At the DFT (r2SCAN) level, As2 La1 Pt8 (space group C2/m, No. 12) (remark: with spin-orbit coupling) shows a formation energy ΔEcp relative to the most competing phases of 57 meV atom⁻¹.
According to r²SCAN+rVV10, Cs2SiTe2S (space group C2/m) has a 5p orbital population per Cs atom (occupied states) of 6.0, a VBM-referenced center of mass of the occupied Cs 5p partial DOS of -8.23 eV, a 3p orbital population per Si atom (occupied states) of 2.3, a 5s orbital population per Te atom (occupied states) of 1.8, a VBM-referenced center of mass of the occupied Te 5s partial DOS of -9.83 eV and a 5p orbital population per Te atom (occupied states) of 4.8.
According to TPSS, cubic zirconium nitride has a near-Fermi-level density of states (DOS, window half-width ≈ 0.2 eV) of 0.332 states/eV per atom and a Fermi velocity averaged over the Fermi surface of 10.20 10⁵ m/s.
At the r²SCAN+U level, MnH2CPO6 (space group C2/m, No. 12) shows an average frequency weighted by the Mn partial VDOS of 182 cm-1, an average frequency weighted by the H partial VDOS of 1596 cm-1, an average frequency weighted by the C partial VDOS of 976 cm-1, an average frequency weighted by the P partial VDOS of 635 cm-1 and an average frequency weighted by the O partial VDOS of 505 cm-1.
According to DFT (r2SCAN), Au3 Ca2 Ga4 (space group Cmce, No. 64) has a ħω_p (intraband, unscreened) of 4.27 eV, a minimum unscreened plasma energy over polarizations of 3.68 eV, a lowest plasmon frequency of 12.58 eV, a plasmonic figure of merit −ε′/ε″ at 633 nm of 0.89, a solar absorptivity of the opaque material of 27 % and a T_vis of a 10 nm film of 26 %.
At the r²SCAN+rVV10 with HSE06 band edges level, the interface between Ag (111) and B-type pentoxide-type Nb2O5 (111) shows an Ec − EF at the interface of 0.58 eV.
At the DFT (r2SCAN) level, Rh1 Ru3 (space group Pmm2, No. 25) shows an average volume per atom of 13.5 Å³ per atom.
At the DFT (r2SCAN) level, Al2 O7 Rb2 Sb2 (space group P-3m1, No. 164) shows a magnitude of the Al quadrupole coupling constant of 2.62 MHz, a highest-frequency Al NQR line of 0.787 MHz, an electric field gradient (EFG) Vzz at antimony nuclei of -33.8 ×10²¹ V/m², a (Vxx − Vyy)/Vzz at the Sb site of 0.00, a magnitude of the Sb quadrupole coupling constant of 443 MHz and a highest-frequency Sb NQR line of 133 MHz.